Formula & Space group & Case & Functional & Remark & Result \\
\hline
SrIn2GeSi & P3m1 & - & r2SCAN meta-GGA & - & bulk modulus 50 GPa \\
FeMgO$_4$Si olivine & - & at T = 600 K & r²SCAN+U & - & frequency below which heat is carried in 100 nm grains (50%) 95 cm-1; frequency below which heat is carried in 100 nm grains (90%) 318 cm-1 \\
wolframite-type NbO$_4$Sc & P2/c, No. 13 & H interstitial defect, under the most favorable growth conditions for the defect & r²SCAN with HSE06 band edges & further charges may be stable & formation energy with Fermi level at valence band top (charge +1) -2.46 eV; formation energy with Fermi level at valence band top (charge 0) 1.90 eV \\
KN$_5$ & Pnma, No. 62 & - & r2SCAN meta-GGA & - & nearest neighbours (N–N) 1.32 Å; nearest neighbours (K–N) 2.89 Å \\